Calculated properties

compound  symmetry  system  theory  remark  result
BaHf₀.₇₅Ti₀.₂₅O₃/barium stannate heterojunction, coherently strained to (001)-oriented BaSn₀.₇₅Ge₀.₂₅O₃  -  -  a dielectric-dependent hybrid + spin-orbit coupling  this method failed a lab check: barrier for electrons  conduction band lineup (BaSnO₃ measured from BaHf₀.₇₅Ti₀.₂₅O₃) -1.47 eV
monoclinic Mn₂IrO₄  P2/m  -  DFT (PBEsol)  -  bulk modulus B_0 148 GPa
Pb2ZrTiO6  R3m  interstitial Mo, in the growth that favours it most  r²SCAN with HSE06 band edges  further charges may be stable  E_form (E_F at midgap) 3.90 eV
hexagonal Ti₆Si₂B  P6̄2m  -  DFT (r2SCAN)  -  spectral width of the indefinite-permittivity range 0.00 eV; avg. Im ε_inter for λ from 800 to 2500 nm 33
tetragonal CaFeNiP₂  I4̄m2  -  DFT (r2SCAN)  -  average Bader charge of Ca 1.40 e; average Bader charge of Fe 0.40 e; average Bader charge of Ni -0.02 e; average Bader charge of P -0.89 e
orthorhombic MgNiSi₂O₆  Pbca  -  r²SCAN+U  -  Mg-site V_zz 0.47 ×10²¹ V/m²; electric field gradient asymmetry η at the magnesium nucleus 0.82; modulus of the magnesium nuclear quadrupole coupling e²Qq/h 2.25 MHz; highest Mg NQR frequency 0.614 MHz; Ni-site V_zz -9.03 ×10²¹ V/m²; electric field gradient asymmetry η at the nickel nucleus 0.26
monoclinic Rb₂BaMgCl₆  P2₁/c  -  r²SCAN+rVV10 shifted to the HSE06 gap  -  E_onset (direct absorption, α = 1/μm) 6.78 eV; calculated absorption onset relative to the band gap 0.15 eV; E_onset (direct absorption, α = 10/μm) 7.31 eV; α at 589 nm (direct transitions only) 0.00 per μm; photovoltaic efficiency limit of a 0.5 μm film from direct optical transitions 0.0 %
monoclinic HfZrSeS₅  Pm  -  r²SCAN+rVV10  -  shear modulus of elasticity 23.6 GPa; Young's modulus of elasticity 59.7 GPa; Poisson coefficient 0.26; ρ 4.96 g/cm³; bulk modulus 36.6 GPa; A_U 3.5
LiBeN  P21/c  interstitial N, in the growth that favours it most  r²SCAN with HSE06 band edges  -  formation energy (charge +3, Fermi level at VBM) 3.41 eV; formation energy (charge +2, Fermi level at VBM) 2.44 eV; formation energy (charge +1, Fermi level at VBM) 2.60 eV; formation energy (charge 0, Fermi level at VBM) 3.69 eV; formation energy (charge -1, Fermi level at VBM) 5.69 eV; formation energy (charge -2, Fermi level at VBM) 9.49 eV
orthorhombic Tm₅Bi₃  Pnma  -  r²SCAN+rVV10  -  number of electrons in occupied 5d states per Tm atom 2.2; occupied Tm 5d band center relative to the Fermi level -2.01 eV; number of electrons in occupied 6s states per Bi atom 1.5; occupied Bi 6s band center relative to the Fermi level -11.64 eV; number of electrons in occupied 6p states per Bi atom 3.7; occupied Bi 6p band center relative to the Fermi level -3.27 eV
bytízite (Cu₃SbSe₃)  -  (230) slab  r²SCAN+rVV10  -  γ_surf 0.5 J m-2
film of cobalt(0001) on Sn-terminated calcium stannate (010)  -  -  r²SCAN+rVV10  -  interfacial separation 1.40 Å
tetragonal SrCoZnP  P4/nmm  -  r²SCAN+rVV10  -  number of electrons in occupied 3d states per Co atom 8.0; occupied Co 3d band center relative to the Fermi level -2.33 eV; number of electrons in occupied 3d states per Zn atom 10; occupied Zn 3d band center relative to the Fermi level -7.32 eV; number of electrons in occupied 3p states per P atom 4.1; occupied P 3p band center relative to the Fermi level -4.38 eV
monoclinic RbKFeCl₄  P2₁  -  r²SCAN+U+rVV10  -  heat of formation -1.8 eV per atom
YPd3O6  Cmmm  -  DFT (r2SCAN)  -  bulk modulus B_0 195 GPa
4H-tin disulfide  -  under 6 GPa  r²SCAN+rVV10  -  V/N 20 A^3/atom
tetragonal Mg₂PtAg  P4/mmm  -  PET-MAD-S 1.6 (machine-learned potential)  -  isotropic shear modulus μ (Hill approximation) 28.54 GPa; VRH Young's modulus 76.41 GPa; elastic stiffness c11 98.64 GPa; elastic stiffness c12 73.41 GPa; elastic stiffness c13 74.05 GPa; elastic stiffness c33 80.02 GPa
trigonal HfAgB  P3̄m1  -  DFT (r2SCAN)  -  reflectivity at 450 nm 44 %; reflectivity at 550 nm 57 %; reflectivity at 633 nm 65 %; reflectivity at 650 nm 65 %
tetragonal La₂Cu₃AuSn₄  P4̄m2  -  DFT (r2SCAN)  -  heat of formation -0.5 eV per atom
orthorhombic KPr₃C₂Te₃  C222₁  -  r²SCAN+rVV10  -  shear modulus of elasticity 21 GPa; Young's modulus of elasticity 52 GPa
rhombohedral LaMg₂Ag₂Sn₂  R3̄m  -  DFT (r2SCAN)  -  CIE L* 76; redness (a*) 2; b* (CIELAB color) -5; C* (CIELAB color) 5
C4Cl3CoO4Si  R3  at 3 GPa  HSE06+BSE  -  energy of the first bright exciton 3.346 eV; 589 nm refractive index with excitonic contributions included 1.949
monoclinic lead selenite (PbSeO₃)  P2₁/m  electrons  r²SCAN + spin-orbit coupling  -  thermopower S with 1e+18 carriers/cm³ at 300 K -458 uV/K; thermopower S with 1e+19 carriers/cm³ at 300 K -264 uV/K; thermopower S with 1e+20 carriers/cm³ at 300 K -100 uV/K; thermopower S with 1e+21 carriers/cm³ at 300 K -38 uV/K
Li5TaO5  C2/m  Co on Li's site, site 4i at 0.29 0 0.15  r²SCAN with HSE06 band edges  -  ZPL (e⁻ capture at q = +2) 3.34 eV; lattice relaxation energy for electron capture by the +2 charge state 1.23 eV; avg. phonon energy (e⁻ capture at q = +2) 76 meV; lower limit on the Huang–Rhys factor for electron capture by a center of charge +2 16.1; photoluminescence peak energy for radiative recombination of a conduction-band electron with the defect in charge state +2 2.11 eV